DFT results

With r2SCAN+rVV10, we obtain for triclinic Y6NiI10 in P-1 a splitting of the top two valence bands of 0.07 eV.
Calculations on orthorhombic K4OBrCl in Cmcm with r2SCAN+rVV10 yield a splitting of the top two valence bands of 0.00 eV.
With r2SCAN+rVV10, we obtain for monoclinic Cd3Tl2Sb3 in C2/m a splitting of the top two valence bands of 0.02 eV.
Calculations on cubic Cs2TlInF6 in Fm-3m with r2SCAN yield a splitting of the top two valence bands of 2.00 eV.
Calculations on monoclinic C7H9BO3 in P2_1/c with r2SCAN+rVV10 yield a splitting of the top two valence bands of 0.00 eV.
Calculations on CaBe2P2 in P-3m1 with r2SCAN yield a splitting of the top two valence bands of 0.00 eV.
Calculations on triclinic C14H18ClNO2 in P-1 with r2SCAN+rVV10 yield a splitting of the top two valence bands of 0.02 eV.
With r2SCAN+rVV10, we obtain for tetragonal Rb5LiO2Te in P4/mmm a splitting of the top two valence bands of 0.00 eV.